Calculated properties

Task: estimate the r2SCAN result for BaGe(BO3)2 [#148].
Answer: volume of the conventional unit cell (hexagonal axes) 352.2 Å³ and number of atoms in the cell 30

Task: estimate the r²SCAN+rVV10 result for CrMoS4Cl [#129].
Answer: volume of the conventional unit cell (Z = 2) 340.4 Å³

Q: What does r2SCAN give for Cd2Zn2Se3Te [#8]?
A: The volume of the conventional unit cell is 434.3 Å³, the number of atoms in the cell is 16 and the volume per atom is 27.15 Å³.

Task: estimate the PBE+U result for Mn2Cu3NiO6 [#12].
Answer: volume of the conventional unit cell 278.2 Å³ and number of formula units Z 2

Task: estimate the PBEsol result for Sc3PtNi2 [#123].
Answer: volume of the conventional unit cell 95.67 Å³, number of atoms in the cell 6 and volume per atom 15.95 Å³

Q: What does LDA give for Ni3Sn [#194]?
A: The volume of the conventional unit cell is 96.48 Å³ and the number of atoms in the cell is 8.

Q: What does r²SCAN+rVV10 give for TaNb2WSe8 [#44]?
A: The volume of the conventional unit cell (Z = 2) is 522.7 Å³ and the volume per atom is 21.78 Å³.

Task: estimate the r2SCAN result for TiH [Ibam].
Answer: volume of the conventional unit cell 315.5 Å³ and number of formula units Z 16